DFT results

Ti<sub>Al</sub> in Al<sub>2</sub>CaO<sub>6</sub>Si (#9) (under growth conditions most conducive to the defect, on the 4a site at (0.3, 0.4, 0.97)) was studied in r²SCAN with HSE06 band edges (remark: further charges may be stable), where its formation energy (charge +1, Fermi level at VBM) equals -3.61 eV, its formation energy (charge -1, Fermi level at VBM) equals 7.57 eV, its formation energy (charge -2, Fermi level at VBM) equals 13.56 eV and its formation energy (charge -3, Fermi level at VBM) equals 20.90 eV.

Within PET-OMat-S (machine-learned potential), Bi<sub>5</sub>Ca<sub>2</sub>In (#139) is found to have a G<sub>H</sub> of 7.12 GPa, a Young's modulus (Voigt–Reuss–Hill average) of 20.15 GPa, a C11 of 48.29 GPa, a C12 of 37.62 GPa, a C13 of 35.13 GPa and a C33 of 41.32 GPa.

Within HISS+SOC, the (010) facet of alpha-La<sub>2</sub>O<sub>6</sub>W (film thickness 8.8 Å) is found to have a calculated minimum direct band gap of 5.354 eV.

Within PBEsol+DMFT, neutral H<sub>i</sub> in HgCr<sub>2</sub>O<sub>4</sub> (mercury chromite) (#141) (supercell of 28 atoms) is found to have a maximum dynamically screened moment of a d shell in the paramagnetic state of 2.986 μ_B and a largest instantaneous d-shell magnetic moment of 3.129 μ_B.

H<sub>i</sub> in CuP<sub>10</sub> (#2) was studied in r²SCAN+rVV10 with HSE06 band edges, where its 300 K emission peak width (FWHM) for capture of a VBM hole by the -1 charge state equals 0.32 eV.

BaNi2Rh (R-3m) was studied in DFT-r2SCAN, where its Ba-5d N(E<sub>F</sub>) per eV per Ba atom equals 0.11, its Ni-3d N(E<sub>F</sub>) per eV per Ni atom equals 1.73 and its Rh-4d N(E<sub>F</sub>) per eV per Rh atom equals 1.93.

Within DFT-r2SCAN, Ge<sub>6</sub>PdYb<sub>2</sub> (#38) is found to have a mean Yb Bader volume of 16.1 Å^3, a mean Pd Bader volume of 20.1 Å^3 and a mean Ge Bader volume of 21.4 Å^3.

Y4IrIn3 (P4/mmm) was studied in DFT-r2SCAN, where its ρλ along the worst axis equals 38.7 ×10⁻¹⁶ Ω m² and its transport spin polarization P<sub>t</sub> equals 5 %.

Within MS-B86bl, Mn<sub>3</sub>W<sub>5</sub> (#139) (remark: doubtful: it includes the strain energy of another functional's geometry) is found to have a formation energy of 0.2 eV per atom.

BaO<sub>3</sub>Sn<sub>2</sub> (#74) was studied in SevenNet-l3i5 (machine-learned potential) (remark: doubtful: it relaxed to a cell whose proportions differ from the given one's by over 8%), where its mean atomic volume equals 23 Å3/atom.

Within DFT-r2SCAN, CRh<sub>3</sub>Sm (#221) is found to have a median phonon energy weighted by contribution to the resistivity at 77 K of 14 meV.

Ca<sub>2</sub>Rb<sub>3</sub>S<sub>6</sub>U (#12) was studied in r²SCAN+rVV10, where its distance to the convex hull equals 0.0 meV atom⁻¹, its crystal binding energy relative to isolated atoms equals 4.54 eV per atom, its density ρ equals 3.87 g/cm3 and its formation energy E<sub>f</sub> calculated with spin–orbit coupling (SOC) equals -1.936 eV per atom.

Rb2KTlBr6 (P21/c) was studied in r²SCAN+rVV10, where its absolute value of the nuclear quadrupole coupling constant of potassium equals 0.825 MHz, its maximum potassium nuclear quadrupole resonance (NQR) frequency equals 0.426 MHz, its EFG V<sub>zz</sub> (Tl) equals 3.61 ×10²¹ V/m² and its Tl-site field-gradient asymmetry parameter equals 0.30.

Within DFT-r2SCAN, Ge<sub>2</sub>LaNbRu (#119) is found to have a distance between the nearest niobium and germanium atoms of 2.58 Å, a distance between the nearest ruthenium and germanium atoms of 2.58 Å and a distance between the nearest lanthanum and germanium atoms of 3.22 Å.

Si<sub>Ga</sub> in FeGa<sub>3</sub> (iron trigallide) (#136) (8j site at (0.34, 0.34, 0.26), most favorable growth conditions for the defect) was studied in r²SCAN with HSE06 band edges, where its formation energy (charge +1, Fermi level at VBM) equals -0.33 eV and its formation energy (charge 0, Fermi level at VBM) equals 0.54 eV.

Within r²SCAN+U, Fe<sub>3</sub>O<sub>7</sub>V (#160) is found to have a calculated band gap of 2.5 eV.

Cl<sub>8</sub>Ge<sub>2</sub>InNa (#2) was studied in r²SCAN+rVV10, where its calculated E<sub>g</sub> (monolayer) equals 3.67 eV and its calculated monolayer direct band gap equals 3.76 eV.

Within Boltzmann equation in r²SCAN, BaO<sub>8</sub>P<sub>2</sub>Zn<sub>2</sub> (#14) is found to have a proportion of κ<sub>L</sub> due to wave-like phonon tunnelling at room temperature (Boltzmann equation, r2SCAN) of 30.20 %, a lattice thermal conductivity anisotropy ratio κ<sub>max</sub>/κ<sub>min</sub> at room temperature (BTE, r2SCAN) of 1.33, a κ<sub>lat</sub> along the lowest-conductivity axis (T = 300 K, BTE, r²SCAN) of 1.01 W/(m K), a mean phonon Γ/ω at room temperature (r2SCAN BTE) of 4.56 % and an average κ<sub>L</sub> (r2SCAN, 300 K) of 1.12 W/(m K).

Within DFT-r2SCAN, Au<sub>2</sub>Ba<sub>8</sub>Pt (#12) is found to have a distance between the nearest barium and platinum atoms of 3.11 Å and a distance between the nearest barium and gold atoms of 3.28 Å.

SeTeTi (#10) was studied in r²SCAN+rVV10, where its wavelength of the reflectance dip equals 450 nm and its reflectance at the dip minimum equals 33 %.

Al<sub>3</sub>As<sub>3</sub>B<sub>5</sub>N<sub>5</sub> (#156) was studied in DFT (LDA), where its density of states within about 0.4 eV of the Fermi energy equals 0.285 states/eV per atom.

Within DFT-r2SCAN, Mo3Rh2Pt (P-6m2) is found to have a lowest zone-center optical phonon frequency (negative if imaginary) of 68.56 1/cm.

Al2PSb (R3m) (at 3 GPa) was studied in SOGGA11-X, where its calculated band gap equals 2.6 eV.

TaAs2SbO10 (Fmm2) (at 8 GPa) was studied in DFT-r2SCAN, where its lattice parameter a equals 6.938 Å, its lattice parameter b equals 7.160 Å, its unit-cell parameter c equals 12.13 Å, its density ρ equals 6.750 g/cm3, its mean NN distance equals 1.806 Å and its mean Sb-site bond distance (CN = 6) equals 1.940 Å.